Computed values

crystal; space group; theory; valency of the f-element ion within the Hubbard-I approximation; Hubbard-I excitation energy for fⁿ → fⁿ⁺¹ + valence-band hole [eV]
NpOSe; P4/nmm; the Hubbard-I limit (on PBEsol, with multiplets scaled as the lanthanides' are); 4; 0.7